When WLaO5 [P1] is calculated with r2SCAN+rVV10, the net moment is 0.00 μB/formula unit. We ran r2SCAN on Mn2CaSr3O8 [P4mm] and found that its total magnetic moment per formula unit is 0.00 μB. When HgCuTl2Br6 [C2/m] is calculated with r2SCAN+rVV10, the total spin moment is 0.00 μB/formula unit. When Heusler AlFe2Mn is calculated with PBEsol (remark: other calculations of this phase find no net moment), the magnetic moment is 2.02 μB per formula unit. When Os2La3N6 [I4/mmm] is calculated with r2SCAN, the total magnetic moment is 0.00 μB per formula unit. When B4AsP3 [I-42m] is calculated with r2SCAN, the magnetic moment is 0.00 μB per formula unit. We ran r2SCAN on CaAg2Au3 [P6/mmm] and found that its magnetic moment is 0.00 μB per formula unit. When Al5Ir3Li4 [Imm2] is calculated with r2SCAN, the net magnetic moment is 0.00 μB/formula unit.